1. AuSnBi (F$\bar{4}$3m): PBEsol unit cell volume (Z = 4) 318.0 Å³
2. Ti5RhSb3 (P63/mcm): r2SCAN unit cell volume (18 atoms) 322.4 Å³
3. V$_{2}$Tc$_{2}$RuSi (Cmmm): PBEsol unit cell volume (12 atoms) 155.8 Å³, volume per atom 12.98 Å³
4. Li$_{3}$IrSn (R3m): r2SCAN unit cell volume (hexagonal axes) 236.4 Å³, number of atoms in the cell 15
5. TiSiC$_{2}$ (P6$_{3}$mc): PET-OMAD-S (machine-learned potential) unit cell volume (Z = 2) 93.09 Å³
6. SmFeSn (P4/nmm): PET-OMat-S (machine-learned potential) unit cell volume 138.4 Å³, number of atoms in the cell 6, volume per atom 23.07 Å³
7. C5H12O4 (I-4): r2SCAN+D3(BJ) unit cell volume (42 atoms) 303.5 Å³
8. hexagonal barium titanium oxide (P6$_{3}$/mmc): HSE06 unit cell volume 392.4 Å³, number of atoms in the cell 30